First-principles data

Ag5AsSe4 (P1) by HSE06 + SOC => undoped conductivity over relaxation time (900 K) 0.00061 ×10¹⁸ per Ω m s
Ba2 La1 S5 Sn1 (Cmc2_1, No. 36) by r2SCAN + SOC (remark: The undoped crystal's own electrons and holes change the coefficient by 10 μV/K or more up to 10²¹ per cm³ at 300 K, up to 10²¹ at 600 K and up to 10²¹ at 900 K, and the second set's often at heavier doping and lower temperature too. Those values, of which some even have their sign reversed, hang on the overlap, and on giving electrons and holes the same relaxation time. r2SCAN can close a real gap. HSE06 gives these bands no gap) => undoped conductivity over relaxation time (a, 300 K) 250 ×10¹⁸ per Ω m s, undoped conductivity over relaxation time (a, 600 K) 250 ×10¹⁸ per Ω m s, undoped conductivity over relaxation time (a, 900 K) 250 ×10¹⁸ per Ω m s, undoped conductivity over relaxation time (b, 300 K) 0.019 ×10¹⁸ per Ω m s, undoped conductivity over relaxation time (b, 600 K) 0.021 ×10¹⁸ per Ω m s, undoped conductivity over relaxation time (b, 900 K) 0.026 ×10¹⁸ per Ω m s
Pd3Bi2S2 (C2/m) by r2SCAN + SOC (remark: The undoped crystal's own electrons and holes change the coefficient by 10 μV/K or more up to 10²¹ per cm³ at 300 K, up to 10²¹ at 600 K and up to 10²¹ at 900 K, and the second set's often at heavier doping and lower temperature too. Those values, of which some even have their sign reversed, hang on the overlap, and on giving electrons and holes the same relaxation time. r2SCAN can close a real gap. HSE06 gives these bands no gap) => undoped conductivity over relaxation time (third, 300 K) 100 ×10¹⁸ per Ω m s, undoped conductivity over relaxation time (third, 600 K) 100 ×10¹⁸ per Ω m s, undoped conductivity over relaxation time (third, 900 K) 100 ×10¹⁸ per Ω m s
P3 Rb2 (Fmmm, No. 69) by r2SCAN + SOC (remark: The undoped crystal's own electrons and holes change the coefficient by 10 μV/K or more up to 10¹⁸ per cm³ at 900 K, and the second set's often at heavier doping and lower temperature too. Those values hang on the gap, and on giving electrons and holes the same relaxation time. r2SCAN usually makes a gap too narrow. HSE06 gives these bands a gap of 1.35 eV) => undoped conductivity over relaxation time (a, 600 K) 0.00021 ×10¹⁸ per Ω m s, undoped conductivity over relaxation time (a, 900 K) 0.010 ×10¹⁸ per Ω m s, undoped conductivity over relaxation time (b, 600 K) 0.00034 ×10¹⁸ per Ω m s, undoped conductivity over relaxation time (b, 900 K) 0.014 ×10¹⁸ per Ω m s, undoped conductivity over relaxation time (c, 600 K) 0.00042 ×10¹⁸ per Ω m s, undoped conductivity over relaxation time (c, 900 K) 0.016 ×10¹⁸ per Ω m s
AgIn2AsTe2 (I-4m2) by r2SCAN + SOC (remark: The undoped crystal's own electrons and holes change the coefficient by 10 μV/K or more up to 10¹⁹ per cm³ at 300 K, up to 10¹⁹ at 600 K and up to 10²⁰ at 900 K, and the second set's often at heavier doping and lower temperature too. Those values, of which some even have their sign reversed, hang on the gap, and on giving electrons and holes the same relaxation time. r2SCAN usually makes a gap too narrow. HSE06 gives these bands a gap of 0.34 eV) => undoped conductivity over relaxation time (300 K) 0.25 ×10¹⁸ per Ω m s, undoped conductivity over relaxation time (600 K) 0.89 ×10¹⁸ per Ω m s, undoped conductivity over relaxation time (900 K) 1.9 ×10¹⁸ per Ω m s
Ag2 Hg1 S2 Sn1 Te2 (C2, No. 5) by r2SCAN + SOC (remark: The undoped crystal's own electrons and holes change the coefficient by 10 μV/K or more up to 10¹⁸ per cm³ at 300 K, up to 10¹⁹ at 600 K and up to 10²⁰ at 900 K, and the second set's often at heavier doping and lower temperature too. Those values, of which some even have their sign reversed, hang on the gap, and on giving electrons and holes the same relaxation time. r2SCAN usually makes a gap too narrow. HSE06 gives these bands a gap of 0.58 eV) => undoped conductivity over relaxation time (best conducting, 300 K) 0.048 ×10¹⁸ per Ω m s, undoped conductivity over relaxation time (best conducting, 600 K) 0.63 ×10¹⁸ per Ω m s, undoped conductivity over relaxation time (best conducting, 900 K) 1.9 ×10¹⁸ per Ω m s, undoped conductivity over relaxation time (second, 300 K) 0.033 ×10¹⁸ per Ω m s, undoped conductivity over relaxation time (second, 600 K) 0.50 ×10¹⁸ per Ω m s, undoped conductivity over relaxation time (second, 900 K) 1.5 ×10¹⁸ per Ω m s
Ga2 Mo1 O6 (P4_2/mnm, No. 136) by r2SCAN + SOC (remark: The undoped crystal's own electrons and holes change the coefficient by 10 μV/K or more up to 10¹⁸ per cm³ at 900 K, and the second set's often at heavier doping and lower temperature too. Those values hang on the gap, and on giving electrons and holes the same relaxation time. r2SCAN usually makes a gap too narrow. HSE06 gives these bands a gap of 2.00 eV) => undoped conductivity over relaxation time (a, 600 K) 0.00022 ×10¹⁸ per Ω m s, undoped conductivity over relaxation time (a, 900 K) 0.0099 ×10¹⁸ per Ω m s, undoped conductivity over relaxation time (c, 600 K) 0.00047 ×10¹⁸ per Ω m s, undoped conductivity over relaxation time (c, 900 K) 0.022 ×10¹⁸ per Ω m s
Al2 P4 Sr3 (C2/c, No. 15) by HSE06 + SOC => undoped conductivity over relaxation time (900 K) 2.3e-05 ×10¹⁸ per Ω m s
Bi1 Ca2 O1 Sb1 Sr2 (I4mm, No. 107) by HSE06 + SOC => undoped conductivity over relaxation time (600 K) 0.00052 ×10¹⁸ per Ω m s, undoped conductivity over relaxation time (900 K) 0.017 ×10¹⁸ per Ω m s
C3 La2 Ni5 (P4/mbm, No. 127) by r2SCAN + SOC (remark: The undoped crystal's own electrons and holes change the coefficient by 10 μV/K or more up to 10²¹ per cm³ at 300 K, up to 10²¹ at 600 K and up to 10²¹ at 900 K, and the second set's often at heavier doping and lower temperature too. Those values hang on the overlap, and on giving electrons and holes the same relaxation time. r2SCAN can close a real gap) => undoped conductivity over relaxation time (a, 300 K) 23 ×10¹⁸ per Ω m s, undoped conductivity over relaxation time (a, 600 K) 34 ×10¹⁸ per Ω m s, undoped conductivity over relaxation time (a, 900 K) 47 ×10¹⁸ per Ω m s, undoped conductivity over relaxation time (c, 300 K) 22 ×10¹⁸ per Ω m s, undoped conductivity over relaxation time (c, 600 K) 32 ×10¹⁸ per Ω m s, undoped conductivity over relaxation time (c, 900 K) 42 ×10¹⁸ per Ω m s
Sc3AsTe3 (P21/m) by r2SCAN + SOC (remark: The undoped crystal's own electrons and holes change the coefficient by 10 μV/K or more up to 10²⁰ per cm³ at 300 K, up to 10²¹ at 600 K and up to 10²¹ at 900 K, and the second set's often at heavier doping and lower temperature too. Those values, of which some even have their sign reversed, hang on the overlap, and on giving electrons and holes the same relaxation time. r2SCAN can close a real gap) => undoped conductivity over relaxation time (third, 300 K) 28 ×10¹⁸ per Ω m s, undoped conductivity over relaxation time (third, 600 K) 30 ×10¹⁸ per Ω m s, undoped conductivity over relaxation time (third, 900 K) 31 ×10¹⁸ per Ω m s
Ge1 P3 (R-3m, No. 166) by HSE06 + SOC => undoped conductivity over relaxation time (300 K) 420 ×10¹⁸ per Ω m s, undoped conductivity over relaxation time (600 K) 420 ×10¹⁸ per Ω m s, undoped conductivity over relaxation time (900 K) 410 ×10¹⁸ per Ω m s
ordered Ga0.5Al0.5Te (P-6m2, No. 187) by HSE06 + SOC => undoped conductivity over relaxation time (a, 600 K) 0.00012 ×10¹⁸ per Ω m s, undoped conductivity over relaxation time (a, 900 K) 0.0073 ×10¹⁸ per Ω m s, undoped conductivity over relaxation time (c, 600 K) 0.00019 ×10¹⁸ per Ω m s, undoped conductivity over relaxation time (c, 900 K) 0.011 ×10¹⁸ per Ω m s
Au2 S4 Sn1 Sr1 (I222, No. 23) by r2SCAN + SOC (remark: The undoped crystal's own electrons and holes change the coefficient by 10 μV/K or more up to 10¹⁸ per cm³ at 900 K, and the second set's often at heavier doping and lower temperature too. Those values hang on the gap, and on giving electrons and holes the same relaxation time. r2SCAN usually makes a gap too narrow. HSE06 gives these bands a gap of 1.50 eV) => undoped conductivity over relaxation time (a, 600 K) 0.00013 ×10¹⁸ per Ω m s, undoped conductivity over relaxation time (a, 900 K) 0.0066 ×10¹⁸ per Ω m s, undoped conductivity over relaxation time (b, 600 K) 0.00015 ×10¹⁸ per Ω m s, undoped conductivity over relaxation time (b, 900 K) 0.0074 ×10¹⁸ per Ω m s, undoped conductivity over relaxation time (c, 600 K) 0.00016 ×10¹⁸ per Ω m s, undoped conductivity over relaxation time (c, 900 K) 0.0078 ×10¹⁸ per Ω m s
Al2 As4 Ca1 Sr2 (C2/m, No. 12) by HSE06 + SOC => undoped conductivity over relaxation time (best conducting, 600 K) 0.0061 ×10¹⁸ per Ω m s, undoped conductivity over relaxation time (best conducting, 900 K) 0.15 ×10¹⁸ per Ω m s, undoped conductivity over relaxation time (second, 600 K) 0.0030 ×10¹⁸ per Ω m s, undoped conductivity over relaxation time (second, 900 K) 0.065 ×10¹⁸ per Ω m s, undoped conductivity over relaxation time (third, 600 K) 0.0010 ×10¹⁸ per Ω m s, undoped conductivity over relaxation time (third, 900 K) 0.022 ×10¹⁸ per Ω m s
Bi3 In1 O7 (C222_1, No. 20) by HSE06 + SOC => undoped conductivity over relaxation time (c, 300 K) 0.0037 ×10¹⁸ per Ω m s, undoped conductivity over relaxation time (c, 600 K) 0.46 ×10¹⁸ per Ω m s, undoped conductivity over relaxation time (c, 900 K) 2.6 ×10¹⁸ per Ω m s
S8 Sn2 Zr3 (C2/m, No. 12) by r2SCAN + SOC (remark: The undoped crystal's own electrons and holes change the coefficient by 10 μV/K or more up to 10¹⁸ per cm³ at 600 K and up to 10¹⁹ at 900 K, and the second set's often at heavier doping and lower temperature too. Those values hang on the gap, and on giving electrons and holes the same relaxation time. r2SCAN usually makes a gap too narrow. HSE06 gives these bands a gap of 1.03 eV) => undoped conductivity over relaxation time (600 K) 0.010 ×10¹⁸ per Ω m s, undoped conductivity over relaxation time (900 K) 0.16 ×10¹⁸ per Ω m s
In2 Se3 Te1 Zn1 (P1, No. 1) by HSE06 + SOC => undoped conductivity over relaxation time (best conducting, 900 K) 0.00035 ×10¹⁸ per Ω m s, undoped conductivity over relaxation time (second, 900 K) 0.00021 ×10¹⁸ per Ω m s, undoped conductivity over relaxation time (third, 900 K) 0.00019 ×10¹⁸ per Ω m s
RuBr3 (Pmmn) by r2SCAN + SOC (remark: The undoped crystal's own electrons and holes change the coefficient by 10 μV/K or more up to 10²⁰ per cm³ at 300 K, up to 10²¹ at 600 K and up to 10²¹ at 900 K, and the second set's often at heavier doping and lower temperature too. Those values, of which some even have their sign reversed, hang on the gap, and on giving electrons and holes the same relaxation time. r2SCAN usually makes a gap too narrow. HSE06 gives these bands a gap of 1.11 eV; The holes are so heavy that they may hop rather than move in bands, which the calculation assumes) => undoped conductivity over relaxation time (a, 300 K) 0.84 ×10¹⁸ per Ω m s, undoped conductivity over relaxation time (a, 600 K) 7.9 ×10¹⁸ per Ω m s, undoped conductivity over relaxation time (a, 900 K) 18 ×10¹⁸ per Ω m s
Cd1 Ga1 Nd1 (P-62m, No. 189) by HSE06 => undoped conductivity over relaxation time (300 K) 53 ×10¹⁸ per Ω m s, undoped conductivity over relaxation time (600 K) 53 ×10¹⁸ per Ω m s, undoped conductivity over relaxation time (900 K) 55 ×10¹⁸ per Ω m s
Cd1 Hg2 S3 (Cc, No. 9) by r2SCAN + SOC (remark: The undoped crystal's own electrons and holes change the coefficient by 10 μV/K or more up to 10¹⁹ per cm³ at 600 K and up to 10¹⁹ at 900 K, and the second set's often at heavier doping and lower temperature too. Those values, of which some even have their sign reversed, hang on the gap, and on giving electrons and holes the same relaxation time. r2SCAN usually makes a gap too narrow. HSE06 gives these bands a gap of 0.94 eV) => undoped conductivity over relaxation time (best conducting, 300 K) 0.0025 ×10¹⁸ per Ω m s, undoped conductivity over relaxation time (best conducting, 600 K) 0.17 ×10¹⁸ per Ω m s, undoped conductivity over relaxation time (best conducting, 900 K) 0.81 ×10¹⁸ per Ω m s, undoped conductivity over relaxation time (second, 300 K) 0.0025 ×10¹⁸ per Ω m s, undoped conductivity over relaxation time (second, 600 K) 0.17 ×10¹⁸ per Ω m s, undoped conductivity over relaxation time (second, 900 K) 0.80 ×10¹⁸ per Ω m s
As1 N1 Sr4 Te1 (Cmcm, No. 63) by r2SCAN + SOC (remark: The undoped crystal's own electrons and holes change the coefficient by 10 μV/K or more up to 10¹⁹ per cm³ at 900 K, and the second set's often at heavier doping and lower temperature too. Those values hang on the gap, and on giving electrons and holes the same relaxation time. r2SCAN usually makes a gap too narrow. HSE06 gives these bands a gap of 1.13 eV) => undoped conductivity over relaxation time (600 K) 0.0067 ×10¹⁸ per Ω m s, undoped conductivity over relaxation time (900 K) 0.11 ×10¹⁸ per Ω m s
As1 Bi1 Se3 (P2_1/m, No. 11) by HSE06 + SOC => undoped conductivity over relaxation time (best conducting, 300 K) 0.0074 ×10¹⁸ per Ω m s, undoped conductivity over relaxation time (best conducting, 600 K) 0.34 ×10¹⁸ per Ω m s, undoped conductivity over relaxation time (best conducting, 900 K) 1.6 ×10¹⁸ per Ω m s, undoped conductivity over relaxation time (second, 300 K) 0.0044 ×10¹⁸ per Ω m s, undoped conductivity over relaxation time (second, 600 K) 0.22 ×10¹⁸ per Ω m s, undoped conductivity over relaxation time (second, 900 K) 0.99 ×10¹⁸ per Ω m s
In2 Mg1 Se2 Te2 (C2, No. 5) by r2SCAN + SOC => undoped conductivity over relaxation time (best conducting, 900 K) 0.00087 ×10¹⁸ per Ω m s, undoped conductivity over relaxation time (second, 900 K) 0.00046 ×10¹⁸ per Ω m s, undoped conductivity over relaxation time (third, 900 K) 0.00045 ×10¹⁸ per Ω m s